Simulation summary

| formula | symmetry | case | functional | largest long-lived d-shell local moment in the paramagnetic state [Bohr magnetons] | maximum equal-time d-shell moment [Bohr magnetons] | mass enhancement m*/m |
|---|---|---|---|---|---|---|
| FeY₂C₂ | C2/m, #12 | +3% biaxial strain parallel to (001) | PBEsol+DMFT | 0.666 | 1.838 | 1.759 |